Computed values

Zr9Ta4Pt (P63/mmc) was studied in DFT (r2SCAN), where its electrons per atom (filled shells, Zr 4d) equals 3.0, its band centre from the Fermi level (filled shells, Zr 4d) equals -1.35 eV, its electrons per atom (filled shells, Ta 5d) equals 4.1, its band centre from the Fermi level (filled shells, Ta 5d) equals -1.46 eV, its electrons per atom (filled shells, Pt 5d) equals 8.8 and its band centre from the Fermi level (filled shells, Pt 5d) equals -4.49 eV.
CaYAgSe2S (Cmcm, no. 63) was studied in DFT (r2SCAN), where its electrons per atom (filled shells, Ag 4d) equals 9.7, its band centre from the valence band top (filled shells, Ag 4d) equals -4.14 eV, its electrons per atom (filled shells, Y 4d) equals 1.9, its electrons per atom (filled shells, Se 4p) equals 4.9, its band centre from the valence band top (filled shells, Se 4p) equals -2.21 eV and its electrons per atom (filled shells, S 3p) equals 5.0.
Within DFT (r2SCAN), Ti2NbV (F-43m, no. 216) is found to have an electrons per atom (filled shells, Ti 3d) of 2.9, a band centre from the Fermi level (filled shells, Ti 3d) of -1.40 eV, an electrons per atom (filled shells, Nb 4d) of 4.5, a band centre from the Fermi level (filled shells, Nb 4d) of -1.76 eV, an electrons per atom (filled shells, V 3d) of 3.8 and a band centre from the Fermi level (filled shells, V 3d) of -1.54 eV.
Within r2SCAN+rVV10, In4Se3S (P6_3mc, no. 186) is found to have an electrons per atom (filled shells, In 5s) of 1.1, a band centre from the valence band top (filled shells, In 5s) of -5.65 eV, an electrons per atom (filled shells, In 5p) of 1.7, an electrons per atom (filled shells, Se 4p) of 4.4, a band centre from the valence band top (filled shells, Se 4p) of -2.74 eV and an electrons per atom (filled shells, S 3p) of 4.6.
Ba3Mg4Pd4 (Immm, no. 71) was studied in DFT (r2SCAN), where its electrons per atom (filled shells, Ba 5p) equals 6.0, its band centre from the Fermi level (filled shells, Ba 5p) equals -13.76 eV, its electrons per atom (filled shells, Pd 4d) equals 9.7 and its band centre from the Fermi level (filled shells, Pd 4d) equals -2.81 eV.
Within r2SCAN+rVV10, Cs3MoS4 (Pnma, no. 62) is found to have an electrons per atom (filled shells, Cs 5p) of 6.0, a band centre from the valence band top (filled shells, Cs 5p) of -9.30 eV, an electrons per atom (filled shells, Mo 4d) of 4.9, an electrons per atom (filled shells, S 3p) of 4.8 and a band centre from the valence band top (filled shells, S 3p) of -3.27 eV.
Within DFT (r2SCAN), SrPt4Si12 (Im-3, no. 204) is found to have an electrons per atom (filled shells, Pt 5d) of 8.9, a band centre from the Fermi level (filled shells, Pt 5d) of -4.22 eV, an electrons per atom (filled shells, Si 3p) of 2.7 and a band centre from the Fermi level (filled shells, Si 3p) of -3.40 eV.
Within DFT (r2SCAN), Rb3Li2PdF9 (P-3m1, no. 164) is found to have an electrons per atom (filled shells, Rb 4p) of 6.0, a band centre from the valence band top (filled shells, Rb 4p) of -7.25 eV, an electrons per atom (filled shells, Pd 4d) of 7.6, a band centre from the valence band top (filled shells, Pd 4d) of -3.63 eV, an electrons per atom (filled shells, F 2p) of 5.7 and a band centre from the valence band top (filled shells, F 2p) of -1.96 eV.